DFT results

| crystal | symmetry | functional | energy of formation [eV per atom] |
|---|---|---|---|
| Na2CuRhCl6 | R3 | r2SCAN meta-GGA | -1.29 |
| Au2 Sc7 Se2 | Imm2, no. 44 | r2SCAN meta-GGA | -1.02 |
| Co4 Si4 Ta1 Ti3 | Pmm2, no. 25 | MACE-MPA-0 (machine-learned potential) | -0.46 |
| F4 In1 Sn1 | P-1, no. 2 | r2SCAN meta-GGA | -2.33 |
| Fr2RbMoF6 | Fm-3m | r2SCAN+U | -2.98 |
| Bi3 Na1 S4 | C2/m, no. 12 | r2SCAN+rVV10 | -0.48 |
| KV2IO8 | C2/m | r2SCAN meta-GGA | -1.79 |
| Ga3 Y1 Zn2 | P-1, no. 2 | r2SCAN meta-GGA | -0.35 |
| Br6 Li1 Pu1 Tl1 | P-31c, no. 163 | r2SCAN+rVV10 | -1.47 |
| Cu1 F6 Te1 | Fm-3m, no. 225 | SevenNet-0 (machine-learned potential) | -1.81 |
| C3 Os1 Ta4 | P63/mmc, no. 194 | r2SCAN meta-GGA | -0.56 |
| Al2 Ga1 In3 N6 | P3m1, no. 156 | PET-MAD-S 1.6+D3(BJ) (machine-learned potential) | -0.66 |